{"formula": "MoPt₅", "sg": "Cmmm, No. 65", "xc": "r²SCAN", "bulk elastic modulus [GPa]": 271}
{"formula": "Sc₂RhIr₁₁Sn₂B₂", "sg": "Cm, No. 8", "case": "(11-2) slab", "xc": "r²SCAN", "E_surf [J/m²]": 2.34}